Compound & Symmetry & Functional & Result \\
\hline
erbium orthochromite (ErCrO$_3$) & Pnma & rigid-ion Morse (force field) & unit cell volume 222.1 Å³; number of atoms in the cell 20 \\
Au$_7$Ge & Fm$\bar{3}$m & PBEsol & unit cell volume 547.7 Å³; number of formula units Z 4 \\
Ba$_2$AsCl & R$\bar{3}$m & PBEsol & unit cell volume (hexagonal axes, Z = 3) 421.0 Å³ \\
SrHfN$_2$ & P6$_3$/mmc & r²SCAN+rVV10 & unit cell volume (8 atoms) 112.4 Å³ \\
Sr$_2$MgSbO$_5$F & Pc & r2SCAN & unit cell volume (20 atoms) 257.4 Å³; volume per atom 12.87 Å³ \\
Co$_3$NiCu$_2$ & P4mm & PET-OMat-S (machine-learned potential) & unit cell volume (6 atoms) 66.98 Å³; volume per atom 11.16 Å³ \\
RuGe$_4$ & P3$_1$21 & HSE06 & unit cell volume (15 atoms) 257.7 Å³ \\
HfNiGe & Pnma & PET-OMAD-S (machine-learned potential) & unit cell volume 179.2 Å³; number of formula units Z 4 \\
LiAg2CeCl8 & P2/m & r²SCAN+rVV10 & unit cell volume (Z = 1) 294.2 Å³ \\
CsAgHfF6 & P312 & r2SCAN & unit cell volume (9 atoms) 197.9 Å³ \\
B8 magnesium telluride & - & r²SCAN+rVV10 & unit cell volume (Z = 2) 104.1 Å³ \\
Ba$_3$Fe$_2$TiO$_9$ & P$\bar{3}$m1 & r²SCAN+U & unit cell volume 391.5 Å³; number of formula units Z 2 \\